a calculation of effective masses (r2SCAN on HSE06's structure, without spin-orbit coupling) run on Al₂GaN₃ (Cm, #8) finished: DOS effective mass of electrons mde = 0.28 m0, m*_DOS,h = 3.23 m0, mean hole effective mass mh* = 1.86 m0, minimum CB to CB+1 separation ΔE_min around the CBM = 1.72 eV, electron effective mass in the lightest direction = 0.28 m0, m*e along the heaviest axis = 0.29 m0